Computed values

Formula & Symmetry & Method & Result \\
\hline
LaSiTe$_3$ & P2$_1$/c, no. 14 & r2SCAN & conventional cell volume 657.2 Å³; number of formula units Z 4 \\
delafossite copper indium oxide & R$\bar{3}$m, no. 166 & MACE-MPA-0 (machine-learned potential) & conventional cell volume (hexagonal axes, 12 atoms) 172.8 Å³ \\
Sr$_4$Hf$_3$TiO$_{11}$ & Pm, no. 6 & HSE06 & conventional cell volume (Z = 1) 267.2 Å³; volume per atom 14.06 Å³ \\
chalcopyrite magnesium silicon arsenide & I$\bar{4}$2d, no. 122 & PBEsol & conventional cell volume (16 atoms) 374.1 Å³; volume per atom 23.38 Å³ \\